Computed values

According to SevenNet-l3i5 (machine-learned potential), rhombohedral intermetallic Zr2VMn in R-3m, no. 166 has a Hill-averaged shear modulus GH of 17.09 GPa, a VRH-averaged elastic modulus E of 48.95 GPa, a highest phonon frequency at q = 0 for the cell used in the calculation of 193.4 cm-1, a Poisson's ratio νH in the Hill approximation of 0.432, a speed of sound (longitudinal, polycrystalline) of 4.631 km s⁻¹ and a polycrystalline shear wave velocity of 1.601 km s⁻¹.